Calculated properties

Task: estimate the HSE result for CdAs2 (space group I4_122, no. 98).
Answer: volume of the conventional unit cell 305.3 Å³ and number of atoms in the cell 12

Q: What does HSE give for BeP2N4 (space group Fd-3m)?
A: The volume of the conventional unit cell is 417.8 Å³ and the number of atoms in the cell is 56.

Q: What does r²SCAN give for MnCu5Ge2 (space group P4/mmm, no. 123)?
A: The volume of the conventional unit cell (8 atoms) is 102.0 Å³.

Q: What does r²SCAN give for GeSi6C7 (space group R3)?
A: The volume of the conventional unit cell (hexagonal axes, 42 atoms) is 443.1 Å³.

Q: What does GGA-PBEsol give for RhPt2Sn (space group P4/mmm, no. 123)?
A: The volume of the conventional unit cell is 62.47 Å³ and the number of formula units Z is 1.

Task: estimate the PBE+D3 result for InB6P7 (space group Fmm2).
Answer: volume of the conventional unit cell (Z = 4) 986.6 Å³

Task: estimate the GGA-PBEsol result for Sc4S3 (space group Cmmm, no. 65).
Answer: volume of the conventional unit cell (14 atoms) 260.3 Å³

Q: What does r2SCAN+U give for Li3Ni2RuO6 (space group Fddd)?
A: The volume of the conventional unit cell is 864.0 Å³ and the number of atoms in the cell is 96.

Task: estimate the r²SCAN result for FePd2 (space group Immm).
Answer: volume of the conventional unit cell 85.26 Å³ and number of formula units Z 2

Task: estimate the r²SCAN result for In3Bi3Te5Se (space group Cm).
Answer: volume of the conventional unit cell 831.4 Å³, number of formula units Z 2 and volume per atom 34.64 Å³

Task: estimate the HSE result for HfSe2 (space group Pnma, no. 62).
Answer: volume of the conventional unit cell 248.1 Å³ and number of atoms in the cell 12

Q: What does AM05 give for LaP2 (space group Fm-3m, no. 225)?
A: The volume of the conventional unit cell (Z = 4) is 301.9 Å³.

Task: estimate the optB88-vdW result for rock-salt LaTe (space group Fm-3m).
Answer: volume of the conventional unit cell 272.3 Å³ and number of formula units Z 4

Q: What does PET-OMat-S (machine-learned potential) give for MnFePd2Ni4 (space group Pmm2, no. 25)?
A: The volume of the conventional unit cell (8 atoms) is 99.19 Å³ and the volume per atom is 12.40 Å³.

Task: estimate the SOGGA result for TiPtZn (space group P4mm, no. 99).
Answer: volume of the conventional unit cell 86.77 Å³ and number of formula units Z 2

Q: What does B3LYP give for BaFeSi4O10 (space group P4/ncc, no. 130)?
A: The volume of the conventional unit cell is 945.3 Å³ and the number of formula units Z is 4.

Q: What does r²SCAN give for La3Rh4Zn4 (space group Immm, no. 71)?
A: The volume of the conventional unit cell is 429.2 Å³ and the number of atoms in the cell is 22.

Task: estimate the GGA-PBEsol result for Ba2Rh (space group P-3m1, no. 164).
Answer: volume of the conventional unit cell (Z = 1) 122.8 Å³ and volume per atom 40.95 Å³

Task: estimate the GGA-PBEsol result for Zr2Si3C4Ge (space group I-4m2, no. 119).
Answer: volume of the conventional unit cell 285.9 Å³, number of formula units Z 2 and volume per atom 14.30 Å³

Q: What does GGA-PBEsol give for Ti4W3IrSi8 (space group Pm)?
A: The volume of the conventional unit cell is 225.9 Å³ and the number of atoms in the cell is 16.

Q: What does r2SCAN+rVV10 give for SiSb4 (space group P2/c, no. 13)?
A: The volume of the conventional unit cell (Z = 16) is 2304 Å³ and the volume per atom is 28.80 Å³.

Task: estimate the r²SCAN result for La2Al2Pb3 (space group C2/m, no. 12).
Answer: volume of the conventional unit cell 813.4 Å³, number of atoms in the cell 28 and volume per atom 29.05 Å³

Task: estimate the r²SCAN result for Co6PtCu (space group Fm-3m, no. 225).
Answer: volume of the conventional unit cell (32 atoms) 372.2 Å³

Task: estimate the GGA-PBE result for CrCoB (space group Fmmm, no. 69).
Answer: volume of the conventional unit cell (24 atoms) 216.2 Å³ and volume per atom 9.010 Å³